Calculated properties

LiSi2N3 (space group Pna21) by HSE06 -> unit cell volume (Z = 4) 228.7 Å³
Hf2AuAl (space group I4/mmm) by LDA -> cell volume (Z = 2) 143.0 Å³
Cu3AsS4 (space group P-43m) by r2SCAN -> unit cell volume 145.4 Å³, number of formula units Z 1
Cd2Ti4N3 (space group P-3m1) by r2SCAN -> volume of the conventional unit cell (9 atoms) 114.6 Å³
LaMg₃Ru (space group Pnma, #62) by r2SCAN -> cell volume V (Z = 4) 465.2 Å³
Ga₂TeS (space group P3̄m1, #164) by HSE06+D3 -> unit-cell volume 207.7 Å³, number of formula units Z 2
InAlO₃ (space group R32, #155) by LDA -> unit cell volume (hexagonal axes, Z = 6) 310.0 Å³
ScNbO3 (space group Cmc21) by r2SCAN -> cell volume 474.0 Å³, number of atoms in the cell 40